Within r2SCAN, the (0001) surface of beta-Nb2C [P-31m] (ending in C over 3 Nb) is found to have a WF of 4.63 eV.
Within r2SCAN, ScGe on AlN(10-10) is found to have an interfacial energy γ of 1.48 J/m^2.